First-principles data

crystal & symmetry & system & theory & result \\
\hline
Bi(NO3)(SeO3) & C2/c & - & r2SCAN+rVV10 & bulk over shear modulus 1.99; longitudinal sound speed 3.37 km/s; transverse sound speed 1.85 km/s; mean sound speed 2.06 km/s; Debye temperature 257 K; minimum lattice thermal conductivity 0.69 W/(m K) \\
tetragonal MoPd₆Al & P4/mmm & point defect Ta_Mo, 1/4 substitution & DFT (r2SCAN) & lattice constant a 3.895 Å; lattice constant c 7.786 Å; mean distance from the doped site to its 12 nearest neighbours 2.748 Å; change in volume per atom 0.305 % \\